With r2SCAN, we obtain for Be₂AlPN₄ [P4̄m2] a cell volume V of 67.84 Å³, a number of atoms in the cell of 8 and a volume per atom of 8.480 Å³.
With PBEsol, we obtain for InAlPAs [Pmm2] a conventional cell volume of 96.04 Å³, a number of formula units Z of 1 and a volume per atom of 24.01 Å³.
With PBE, we obtain for GeSi₃ [C2/m] a unit cell volume of 340.4 Å³, a number of formula units Z of 4 and a volume per atom of 21.27 Å³.
Calculations on Heusler LiPd2Ge [Fm-3m] with r²SCAN+rVV10 yield a unit cell volume (Z = 4) of 216.2 Å³.
Calculations on CsInMo₂O₈ [P3̄m1] with HSE06 yield a unit cell volume (Z = 1) of 249.3 Å³ and a volume per atom of 20.77 Å³.
With r2SCAN, we obtain for LiCaLaS3 [Pnma] a unit cell volume (24 atoms) of 524.4 Å³.
With r2SCAN, we obtain for ScZrAl₄ [F4̄3m] a volume of the conventional unit cell of 425.8 Å³, a number of atoms in the cell of 24 and a volume per atom of 17.74 Å³.
With SevenNet-0 (machine-learned potential), we obtain for V₃HfCN₃ [P4mm] a volume of the conventional unit cell of 78.48 Å³ and a number of formula units Z of 1.